According to r²SCAN+rVV10, AgBi$_{4}$Cu$_{3}$O$_{4}$S$_{4}$ (P$\bar{4}$2m) has a net moment of 0.00 μB/formula unit. According to r²SCAN, TbPtIn (P$\bar{6}$2m) (remark: 4f moments left out) has a magnetic moment of 0.00 μB/formula unit. At the r²SCANh level, Rb4Hf4Ge3O16 (P-4) shows a net moment of 0.00 μB per formula unit. At the r²SCAN level, Ba$_{2}$FeO$_{3}$ (C2/c) shows a magnetic moment per formula unit of 0.00 μB. According to HSE06, LiZn$_{3}$GaO$_{5}$ (Pna2$_{1}$) has a magnetic moment of 0.00 μB/formula unit. According to HSE06, MgCdSe$_{2}$ (P$\bar{4}$m2) has a net moment of 0.00 μB per formula unit. According to r²SCAN, Cu3Au-type CrPt$_{3}$ (remark: the magnetic order is undecided) has a magnetic moment of 0.00 μB/formula unit. At the r²SCAN level, Be(OH)$_{2}$ (P2$_{1}$2$_{1}$2$_{1}$) shows a total spin moment per formula unit of 0.00 μB. At the r²SCAN level, Rb2Ni2Ta4O13 (C2/m) (remark: another spin order may be lower) shows a magnetic moment of 4.01 μB/formula unit. According to PBE0, PrSm2TaO7 (Cmcm) (remark: 4f moments left out) has a total spin moment of 0.00 μB per formula unit. According to r²SCAN+rVV10, SrBe(PO4)F (Cc) has a total spin moment of 0.00 μB per formula unit. At the PBEsol level, FeCo$_{2}$Ni (P4/mmm) shows a net moment of 6.29 μB/formula unit. At the r²SCAN level, Rb$_{2}$NpZrO$_{6}$ (Fm$\bar{3}$m) shows a magnetic moment of 0.00 μB/formula unit. According to r²SCAN, KNa$_{2}$AuO$_{2}$ (Ibam) has a magnetic moment of 0.00 μB per formula unit. At the PBE level, BaIn (Pm-3m) shows a magnetic moment of 0.00 μB/formula unit. At the vdW-DF-cx+SOC level, Co$_{4}$Pd$_{4}$Pt$_{5}$ (I4/m) (remark: another spin order may be lower) shows a net moment of 10.45 μB per formula unit. At the PBEsol level, CsNdTi2O6 (P4/mmm) (remark: 4f moments left out) shows a total spin moment per formula unit of 0.00 μB. According to PBEsol+SOC, V$_{6}$AlSn (Pm$\bar{3}$) (remark: other calculations of this phase find no net moment) has a magnetic moment per formula unit of 1.21 μB. At the r²SCAN level, LaYC$_{2}$ (Pmn2$_{1}$) (remark: the magnetic order is undecided) shows a net magnetic moment of 0.13 μB/formula unit. According to r²SCAN, LiSbO$_{3}$ (Fddd) has a net magnetic moment per formula unit of 0.00 μB. At the r²SCAN level, Be4IBrF6 (Cm) shows a total magnetic moment of 0.00 μB/formula unit. At the HSE06+D3(BJ) level, Nb3ReSe8 (Cm) (remark: other calculations of this phase find no net moment) shows a net moment of 1.95 μB/formula unit. At the r²SCAN level, PuTiO$_{3}$Cl (C2/m) shows a magnetic moment of 5.00 μB/formula unit. At the r²SCAN+rVV10 level, Hf$_{3}$ZrO$_{8}$ (P1) shows a net magnetic moment of 0.00 μB per formula unit. At the PBEsol+SOC level, Sr2FeO2F2 (I4/mmm) (remark: another spin order may be lower) shows a total magnetic moment of 3.22 μB per formula unit. According to HSE06, NaZr$_{2}$N$_{3}$ (P$\bar{3}$m1) has a total magnetic moment per formula unit of 0.00 μB. According to r²SCAN+U, NiNb$_{2}$O$_{6}$ (P4$_{2}$/mnm) has a magnetic moment of 0.00 μB per formula unit. At the PBE level, cubic BaZrO$_{3}$ shows a net magnetic moment of 0.00 μB/formula unit. According to r²SCAN+rVV10, CsGdZnSe$_{3}$ (Cmcm) has a total magnetic moment per formula unit of 0.00 μB. At the r²SCAN level, Co$_{5}$Ni$_{4}$CuAg$_{2}$ (Cm) (remark: another spin order may be lower) shows a net magnetic moment of 12.17 μB/formula unit. According to PBE, TaCo$_{2}$Be (Fm$\bar{3}$m) has a net moment of 0.98 μB/formula unit. At the PBEsol level, Ca3Sc5Al4 (P4/mmm) shows a total spin moment per formula unit of 0.00 μB.